DFT results

We ran r²SCAN+rVV10 on InY8S4 (I4/m, tetragonal) and found that its intensity reflection coefficient at 450 nm is 39 %, its intensity reflection coefficient at 550 nm is 42 %, its intensity reflection coefficient at 633 nm is 44 % and its intensity reflection coefficient at 650 nm is 45 %.
We ran r²SCAN on Pt4BaSi4 (I4/m, tetragonal) and found that its intensity reflection coefficient at 450 nm is 49 %, its intensity reflection coefficient at 550 nm is 42 %, its intensity reflection coefficient at 633 nm is 40 % and its intensity reflection coefficient at 650 nm is 39 %.
We ran r²SCAN on PbPd2Pr2 (P4/mbm, tetragonal) and found that its intensity reflection coefficient at 450 nm is 54 %, its intensity reflection coefficient at 550 nm is 45 %, its intensity reflection coefficient at 633 nm is 48 % and its intensity reflection coefficient at 650 nm is 48 %.
We ran r²SCAN on Pd5CaSb2 (Immm, orthorhombic) and found that its intensity reflection coefficient at 450 nm is 44 %, its intensity reflection coefficient at 550 nm is 55 %, its intensity reflection coefficient at 633 nm is 57 % and its intensity reflection coefficient at 650 nm is 58 %.
We ran r²SCAN on Au3Ba2As (Fmmm, orthorhombic) and found that its intensity reflection coefficient at 450 nm is 38 %, its intensity reflection coefficient at 550 nm is 42 %, its intensity reflection coefficient at 633 nm is 50 % and its intensity reflection coefficient at 650 nm is 49 %.
When Ga5Cu12Dy2 (R-3m, rhombohedral) is calculated with r²SCAN, the intensity reflection coefficient at 450 nm is 51 %, the intensity reflection coefficient at 550 nm is 57 %, the intensity reflection coefficient at 633 nm is 67 % and the intensity reflection coefficient at 650 nm is 69 %.
When Ti2Ta4Nb (P-1) is calculated with r²SCAN, the intensity reflection coefficient at 450 nm is 48 %, the intensity reflection coefficient at 550 nm is 48 %, the intensity reflection coefficient at 633 nm is 55 % and the intensity reflection coefficient at 650 nm is 58 %.
When AlCa2Ba (P4/mmm, tetragonal) is calculated with r²SCAN, the intensity reflection coefficient at 450 nm is 52 %, the intensity reflection coefficient at 550 nm is 53 %, the intensity reflection coefficient at 633 nm is 57 % and the intensity reflection coefficient at 650 nm is 58 %.
We ran r²SCAN on Y2AsSe (I41/amd, tetragonal) and found that its intensity reflection coefficient at 450 nm is 25 %, its intensity reflection coefficient at 550 nm is 20 %, its intensity reflection coefficient at 633 nm is 8 % and its intensity reflection coefficient at 650 nm is 6 %.
When In2AgY (I4/mmm, tetragonal) is calculated with r²SCAN, the intensity reflection coefficient at 450 nm is 63 %, the intensity reflection coefficient at 550 nm is 62 %, the intensity reflection coefficient at 633 nm is 61 % and the intensity reflection coefficient at 650 nm is 61 %.
We ran r²SCAN on Al5NiMg (P4/mmm, tetragonal) and found that its intensity reflection coefficient at 450 nm is 68 %, its intensity reflection coefficient at 550 nm is 74 %, its intensity reflection coefficient at 633 nm is 72 % and its intensity reflection coefficient at 650 nm is 71 %.
We ran r²SCAN on CuIrRh2Y4 (P4/mmm, tetragonal) and found that its intensity reflection coefficient at 450 nm is 38 %, its intensity reflection coefficient at 550 nm is 40 %, its intensity reflection coefficient at 633 nm is 55 % and its intensity reflection coefficient at 650 nm is 57 %.
We ran r²SCAN on MnZn2 (I4/mmm) and found that its intensity reflection coefficient at 450 nm is 50 %, its intensity reflection coefficient at 550 nm is 59 %, its intensity reflection coefficient at 633 nm is 62 % and its intensity reflection coefficient at 650 nm is 62 %.
We ran r²SCAN on Zr5In (P-62m) and found that its intensity reflection coefficient at 450 nm is 55 %, its intensity reflection coefficient at 550 nm is 59 %, its intensity reflection coefficient at 633 nm is 62 % and its intensity reflection coefficient at 650 nm is 62 %.
We ran r²SCAN on Al2Ag4Mg (I4/mmm, tetragonal) and found that its intensity reflection coefficient at 450 nm is 66 %, its intensity reflection coefficient at 550 nm is 71 %, its intensity reflection coefficient at 633 nm is 69 % and its intensity reflection coefficient at 650 nm is 68 %.
When Pd3Si (I-4, tetragonal) is calculated with r²SCAN, the intensity reflection coefficient at 450 nm is 49 %, the intensity reflection coefficient at 550 nm is 53 %, the intensity reflection coefficient at 633 nm is 58 % and the intensity reflection coefficient at 650 nm is 59 %.
We ran r²SCAN on In2Au9Cu (P4/mmm, tetragonal) and found that its intensity reflection coefficient at 450 nm is 55 %, its intensity reflection coefficient at 550 nm is 63 %, its intensity reflection coefficient at 633 nm is 72 % and its intensity reflection coefficient at 650 nm is 74 %.
When In2Pd2Ca (P21/m, monoclinic) is calculated with r²SCAN, the intensity reflection coefficient at 450 nm is 46 %, the intensity reflection coefficient at 550 nm is 54 %, the intensity reflection coefficient at 633 nm is 61 % and the intensity reflection coefficient at 650 nm is 62 %.
When PdNiBaGe2 (I-4m2, tetragonal) is calculated with r²SCAN, the intensity reflection coefficient at 450 nm is 42 %, the intensity reflection coefficient at 550 nm is 40 %, the intensity reflection coefficient at 633 nm is 54 % and the intensity reflection coefficient at 650 nm is 57 %.
When Au5Ag (Cm, monoclinic) is calculated with r²SCAN, the intensity reflection coefficient at 450 nm is 48 %, the intensity reflection coefficient at 550 nm is 58 %, the intensity reflection coefficient at 633 nm is 87 % and the intensity reflection coefficient at 650 nm is 90 %.
When ordered Hf0.5Zr0.25Ti0.25N (P2/m, monoclinic) is calculated with r²SCAN, the intensity reflection coefficient at 450 nm is 66 %, the intensity reflection coefficient at 550 nm is 81 %, the intensity reflection coefficient at 633 nm is 87 % and the intensity reflection coefficient at 650 nm is 87 %.
When CdNi2Nd2 (P4/mbm, tetragonal) is calculated with r²SCAN, the intensity reflection coefficient at 450 nm is 58 %, the intensity reflection coefficient at 550 nm is 62 %, the intensity reflection coefficient at 633 nm is 60 % and the intensity reflection coefficient at 650 nm is 60 %.
When Nb4HfSb4 (I4/m, tetragonal) is calculated with r²SCAN, the intensity reflection coefficient at 450 nm is 46 %, the intensity reflection coefficient at 550 nm is 47 %, the intensity reflection coefficient at 633 nm is 51 % and the intensity reflection coefficient at 650 nm is 51 %.
When CuY4Se3 (I4/mmm, tetragonal) is calculated with r²SCAN, the intensity reflection coefficient at 450 nm is 28 %, the intensity reflection coefficient at 550 nm is 33 %, the intensity reflection coefficient at 633 nm is 39 % and the intensity reflection coefficient at 650 nm is 40 %.